Simulation summary

Compound	Symmetry	Theory	Remark	Result
Li$_6$LaYSb$_4$	No. 10	SevenNet-0+D3(BJ) (machine-learned potential)	-	unit cell volume (Z = 1) 253.5 Å³; volume per atom 21.13 Å³
Ba$_2$CN$_2$Br$_2$	No. 12	LDA	-	conventional cell volume 348.1 Å³; number of atoms in the cell 14; volume per atom 24.86 Å³
MgCuAs	No. 62	r2SCAN	-	volume of the conventional unit cell (24 atoms) 390.7 Å³; volume per atom 16.28 Å³
R8 Ge	-	PET-OMAD-S (machine-learned potential)	-	conventional cell volume (hexagonal axes) 489.3 Å³; number of atoms in the cell 24
TaRhCu$_4$	No. 216	PBEsol	-	unit cell volume 298.7 Å³; number of atoms in the cell 24
MgZr2N	R3m	vdW-DF2	-	volume of the unit cell (hexagonal axes) 226.9 Å³; number of formula units Z 3; volume per atom 18.91 Å³
W$_3$MoSe$_8$	No. 187	GFN1-xTB (tight binding)	doubtful: it relaxed to a cell whose proportions differ from the given one's by over 8%	cell volume 228.4 Å³; number of formula units Z 1
anti-CdI2-type Ti$_2$O	-	r2SCAN	-	cell volume 36.50 Å³; number of formula units Z 1